DFT results

Crystal  Symmetry  Theory  Constant-volume specific heat (Cv, 298 K) [J/g·K]
cupric fluoborate (Cu(BF4)2)  C2/m  r2SCAN+rVV10  0.796
MnCr2Se4  C2/m  r2SCAN meta-GGA  0.346
cordierite (Mg2Al4Si5O18)  -  r2SCAN meta-GGA  0.773
potassium biselenite (KHSeO3)  P-1  r2SCAN meta-GGA  0.629
K2AgP  Cmcm  r2SCAN+rVV10  0.441
SrCaSb  I4/mmm  r2SCAN+rVV10  0.291
Cu2InGaTe2Se2  C2  r2SCAN+rVV10  0.264
gold(II) fluoride (AuF2)  Immm  r2SCAN+rVV10  0.285
Mg2NbMoO6  R3  r2SCAN+U  0.564
gittinsite (CaZrSi2O7)  -  r2SCAN meta-GGA  0.617
strontium scandate (SrSc2O4)  Fd-3m  r2SCAN meta-GGA  0.576
MgNiO3  R-3  r2SCAN+U  0.655
barium hexafluoroiridate(IV) (BaIrF6)  R-3  r2SCAN meta-GGA  0.379
Sr2OTe  P4/nmm  r2SCAN+rVV10  0.291
GaAlTeO6  P42nm  r2SCAN meta-GGA  0.479
dimolybdenum pentoxide (Mo2O5)  Pmmn  r2SCAN+U+rVV10  0.469
Ca2ZnP2  Cmc21  r2SCAN meta-GGA  0.553
La2NiCoO6  R-3  r2SCAN+U  0.410